crystal; space group; functional; remark; result
DyTeI; Pmmn; r²SCAN+rVV10; -; cell volume (6 atoms) 226.4 Å³
Sc2In2P3F3; C2; DFT (PBEsol); -; "cell volume (20 atoms) 399.1 Å³; volume per atom 19.95 Å³"
YInSc3AlN6; Cm; PET-OMat-S (machine-learned potential); -; volume of the conventional unit cell (24 atoms) 286.5 Å³
Ta4Ru2NiPdSn4; I-4; HSE12s; -; "cell volume 454.1 Å³; number of atoms in the cell 24"
Rb2CaMgSb2; P-4m2; SCAN0; -; "conventional cell volume 221.7 Å³; number of formula units Z 1"
LaInO3; P63/mmc; SevenNet-0 (machine-learned potential); -; "unit cell volume (Z = 2) 160.7 Å³; volume per atom 16.07 Å³"
Zn3PrBi2; P-3m1; PET-OMat-S (machine-learned potential); -; "unit-cell volume 145.8 Å³; number of atoms in the cell 6"
CoIn2; Fm-3m; r2SCAN meta-GGA; doubtful: a missing or small moment may come from starting with too little spin, or none; "volume of the unit cell 232.0 Å³; number of atoms in the cell 12"